DFT results

FeCoGe4 (Cmmm) by DFT (r2SCAN) -> Im ε<sub>inter</sub> at ħω = 3 eV 25, Im ε<sub>inter</sub> at ħω = 5 eV 12
Er4YAl15 (R-3m) by DFT (r2SCAN) -> root-mean-square displacement of Er along one axis at 0 K 0.030 angstrom, root-mean-square displacement of Y along one axis at 0 K 0.036 angstrom, root-mean-square displacement of Al along one axis at 0 K 0.054 angstrom
Zn2Ge2As3P (C2), holes by HSE06 with spin–orbit coupling -> 300 K Seebeck coefficient when doped to 1e+18 carriers per cubic centimeter 410 uV/K, 300 K Seebeck coefficient when doped to 1e+19 carriers per cubic centimeter 235 uV/K, 300 K Seebeck coefficient when doped to 1e+20 carriers per cubic centimeter 104 uV/K, 300 K Seebeck coefficient when doped to 1e+21 carriers per cubic centimeter 38 uV/K
hexagonal FrCaI<sub>3</sub> (#194) by r²SCAN+rVV10 -> E_above_hull 9 meV/atom, calculated density 4.72 g/cc, formation energy per atom including spin-orbit coupling -1.806 eV/atom
monoclinic Ba<sub>3</sub>Ca (#10) by DFT (r2SCAN) -> ħω_p 1.79 eV, root-mean-square Fermi velocity 2.60 ×10⁵ m/s, smallest principal plasma frequency 1.58 eV, plasma frequency along the direction where it is highest 2.05 eV
tetragonal FeCo<sub>2</sub>Ni (#123) by r²SCAN with spin–orbit coupling -> orbital contribution to the Co magnetic moment with spins oriented along the c axis 0.070 Bohr magnetons, orbital contribution to the Ni magnetic moment with spins oriented along the c axis 0.038 Bohr magnetons, orbital moment of Co for a-axis magnetisation 0.063 Bohr magnetons, orbital moment of Ni for a-axis magnetisation 0.034 Bohr magnetons
monoclinic LuTaO<sub>4</sub> (lutetium tantalate) (#13) by DFT (r2SCAN) -> frequency of the lowest Γ-point optical mode (negative values denote imaginary frequencies) 93.22 cm⁻¹
GaAs (gallium arsenide), for T = 600 K by DFT (r2SCAN) -> cubic anharmonic force as a percentage of the harmonic force at classical thermal displacements 23, % of heat-carrying phonon scattering from 4ph processes 18, wave-like tunneling share of κ<sub>L</sub> in percent 1
tetragonal CaCoB (#129) by r²SCAN+rVV10 -> absorption cross section per unit volume of a small sphere in water from 400 to 700 nm 28 μm²/μm³, absorption cross section per unit volume of a small sphere in water from 700 to 1350 nm 10 μm²/μm³
α-uranyl hydroxide, for T = 300 K by r²SCAN+rVV10 -> lattice thermal conductivity along the a axis 8.4 W/mK, κ<sub>ph</sub> ∥ b 5.8 W/mK, lattice thermal conductivity along the c axis 7.1 W/mK
tetragonal ZrCuSiAs (#129) by DFT (r2SCAN) -> reflectance at 450 nm 44 %, reflectance at 550 nm 49 %, reflectance at 633 nm 48 %, reflectance at 650 nm 48 %
Y6IrTe5 (C2/m) by r²SCAN+rVV10 -> E<sub>form</sub> -1.5 eV/atom
tetragonal Ge<sub>4</sub>SiC (#119), neutral silicon self-interstitial (Si<sub>i</sub>), 30-atom supercell by HISS -> DOS within ~0.4 eV of E<sub>F</sub> 0.006 states/eV per atom
orthorhombic CdBeSe<sub>2</sub> (#33) by r²SCAN+rVV10 -> mean atomic volume 22 Å^3/atom
In0.125Ga0.875P/GaAs0.1875P0.8125 on AlAs0.0625P0.9375(001) by HSE06 with spin–orbit coupling -> conduction-band edge of the second layer above that of the first layer 0.014 eV, valence-band edge of the first layer above that of the second layer -0.084 eV, computed band gap E<sub>g</sub> of the first layer 2.190 eV, computed band gap E<sub>g</sub> of the second layer 2.120 eV
amorphous SiO2, interstitial H, mean over sites by hybrid DFT (HSE06) (remark: this method missed its lab check; a learned potential made the glass; HSE06 spreads holes too much in silica) -> -1 → 0 charge transition level above the valence band top, atoms fixed in the relaxed structure of charge state -1 1.43 eV, unrelaxed charge transition level, energy below E<sub>CBM</sub>, -1 → 0 in the -1 geometry 6.06 eV
orthorhombic RaCeCuS<sub>3</sub> (#63) by r²SCAN+rVV10 -> magnitude of m<sub>s</sub>(Ce) with SOC 0.98 Bohr magnetons
cubic Zn<sub>8</sub>Se<sub>7</sub>S (#216), for T = 300 K by DFT (r2SCAN) -> cubic anharmonic force as a percentage of the harmonic force at classical thermal displacements 21, % of heat-carrying phonon scattering from 4ph processes 13
orthorhombic Y<sub>3</sub>Ir<sub>2</sub>Ge<sub>3</sub> (#63), Ge 3d level, reference: germanium, in space group 227 by DFT (r2SCAN) -> Fermi-referenced E<sub>B</sub> 28.49 eV, ΔBE -0.87 eV, core-level shift in the initial-state approximation -0.57 eV, final-state contribution to the CLS -0.29 eV
monoclinic Cs<sub>2</sub>Li<sub>2</sub>NpSe<sub>4</sub> (#12) by r²SCAN+rVV10 -> maximum spin moment within an atomic sphere 3.06 Bohr magnetons
Sc6Os6InGa16 (Fm-3m) by DFT (r2SCAN) -> incompressibility 127 GPa
ZrH<sub>2</sub> (101) deposited on PdHg (110) by r²SCAN+rVV10 -> work of separation 2.09 J m⁻², shortest distance across the interface 1.97 angstrom, contact potential difference Φ(film) − Φ(substrate) -0.76 eV
tetragonal MoCo<sub>4</sub>Cu (#97) by EAM (force field) (remark: without LO-TO splitting) -> ω<sub>max</sub>(Γ) 354 cm⁻¹
tetragonal Ta<sub>8</sub>Al<sub>2</sub>SiGe (#89) by PET-OMat-S (machine-learned potential) -> E<sub>form</sub> -0.3 eV/atom